Computed values

ZnCdHg2I8 in I-42m / LDA / volume of the unit cell 826.2 Å³ / number of atoms in the cell 24
Zn4SO3 in Pm-3m / PBEsol / volume of the conventional unit cell 90.30 Å³ / number of formula units Z 1
BaSr2Ca3 in P4/mmm / PET-MAD-S 1.6 (machine-learned potential) / unit-cell volume 302.7 Å³ / number of atoms in the cell 6
Mg3HgZnSe5 in R3m / r²SCAN / volume of the unit cell (hexagonal axes) 784.5 Å³ / number of formula units Z 3
RbLiHfF6 in P312 / r2SCANh / unit cell volume (Z = 1) 150.9 Å³ / volume per atom 16.77 Å³
Ba2LiSr2Zn in Amm2 / r²SCAN / unit cell volume (Z = 2) 536.1 Å³
Cu2MgPd5 in I4/mmm / r²SCAN / volume of the conventional unit cell 227.7 Å³ / number of atoms in the cell 16
defect chalcopyrite Hg2SnSe4 in I-4 / HSE06 / unit-cell volume 409.5 Å³ / number of atoms in the cell 14
Ba2BiO6Os in R-3 / r²SCAN / unit cell volume (hexagonal axes, 30 atoms) 463.5 Å³
Ni3PdPt in Pm / EAM (force field) / cell volume (10 atoms) 124.4 Å³ / volume per atom 12.44 Å³
Ta2IrCo3 in R-3m / HSE06 (remark: doubtful: the cells may be in different spin or electronic states, so their differences needn't come from the stated change) / unit cell volume (hexagonal axes) 253.4 Å³ / number of formula units Z 3
BaO6SrZr2 in R3m / MACE-MPA-0 (machine-learned potential) / unit-cell volume (hexagonal axes) 454.1 Å³ / number of formula units Z 3
CsPbBr3 in C2/m / HSEsol / conventional cell volume 810.8 Å³ / number of formula units Z 4
MoN3Ta2 in R32 / PBEsol / unit cell volume (hexagonal axes, Z = 3) 187.4 Å³
Ga4SbSe3 in I4/mmm / r2SCAN+SOC / cell volume (16 atoms) 340.7 Å³
Hf2Sb4Ta3 in Cm / PET-MAD-S 1.6 (machine-learned potential) / unit cell volume 396.6 Å³ / number of atoms in the cell 18
NdRb3Te6Tm2 in C2/m / r2SCAN+rVV10 / unit cell volume 883.7 Å³ / number of formula units Z 2 / volume per atom 36.82 Å³
K2AuCuTe2 in C2/m / r²SCAN / unit cell volume 430.2 Å³ / number of atoms in the cell 12 / volume per atom 35.85 Å³
LaRhCu in Pnma / revTPSS / cell volume V 228.4 Å³ / number of atoms in the cell 12
NbTa3 in Cmcm / PBEsol / volume of the unit cell 282.6 Å³ / number of atoms in the cell 16 / volume per atom 17.66 Å³
Ca2LiPt4Si3 in P-4m2 / r²SCAN / unit cell volume 173.2 Å³ / number of formula units Z 1
Co2Ge3La2PbSi2 in C2 / r²SCAN / unit cell volume (20 atoms) 384.5 Å³ / volume per atom 19.23 Å³
AlInO3 in R3c / HSE06 / unit cell volume (hexagonal axes, 30 atoms) 304.8 Å³
Ge3N8Sn3 in P-6 / PBE / unit cell volume 205.7 Å³ / number of formula units Z 1 / volume per atom 14.69 Å³
FeMn2O3 in Cmcm / r2SCAN+U / unit cell volume 298.1 Å³ / number of atoms in the cell 24
Co2FeTa2V in C2/m / PET-OMat-S (machine-learned potential) / cell volume V 158.9 Å³ / number of atoms in the cell 12
Ga4Al2P3As3 in P3m1 / PET-OMat-S+D3(BJ) (machine-learned potential) / volume of the conventional unit cell 258.3 Å³ / number of atoms in the cell 12
CeO14Zr6 in Pmm2 / r2SCAN+rVV10 / volume of the conventional unit cell 482.6 Å³ / number of formula units Z 2
BaAg2Sn2 in I4/mmm / PET-MAD-S 1.6 (machine-learned potential) / volume of the conventional unit cell (10 atoms) 271.7 Å³
LaScSe3 in Cmcm / rev-vdW-DF2 / volume of the unit cell 497.6 Å³ / number of formula units Z 4
Mn2Sn2Y in I4/mmm / HSE06 (remark: not the ground state) / conventional cell volume 231.2 Å³ / number of atoms in the cell 10 / volume per atom 23.12 Å³
InY3 in P4/mmm / PET-OMat-S (machine-learned potential) / unit cell volume (4 atoms) 120.0 Å³